DFT results

a (101̄0)-oriented trigonal NiMn₂O₆ surface (P3̄1m, trigonal) (MnO₂-terminated, with NiO₂ beneath) was studied in DFT (r2SCAN), where its shift of the outer Mn atoms toward the vacuum, relative to the slab midplane equals -0.14 Å. Within r2SCAN+rVV10, a (110)-oriented orthorhombic La₃BiSe₆ surface (Cmc2₁, orthorhombic) (Se-terminated, with La beneath) is found to have a shift of the outer Se atoms toward the vacuum, relative to the slab midplane of 0.11 Å.